Calculated properties

When the (100) surface plane of N4 Sr1 Zr3 (I4/mmm, tetragonal) is calculated with r2SCAN (remark: on (100), C next to Zr, H to N, Sr and Zr), the DFT-r2SCAN reaction barrier for CH4 dissociation from the adsorbed molecular precursor is 0.82 eV, the ΔE‡_diss from CH4(g) (r²SCAN) is 0.696 eV and the r2SCAN saddle-point energy for CH4 dissociation is 0.70 eV.